Simulation summary

AgAlSiTe4 (I-4) / HSE06 with spin–orbit coupling / undoped Seebeck coefficient (900 K) -154 μV/K